Hf5N7Zr2 (space group C2/m) by PET-OMAD-S (machine-learned potential) -> unit cell volume (Z = 2) 321.6 Å³, volume per atom 11.49 Å³
Cd2Hg2TeSSe2 (space group Pm) by Stillinger-Weber (force field) -> unit cell volume 228.6 Å³, number of formula units Z 1, volume per atom 28.58 Å³
Br2Cl4Cs2Mn (space group I4/mmm) by r2SCAN -> unit cell volume (18 atoms) 568.7 Å³
Y2Mn2Ga2C (space group C2/m) by r2SCAN -> unit cell volume (14 atoms) 250.7 Å³, volume per atom 17.91 Å³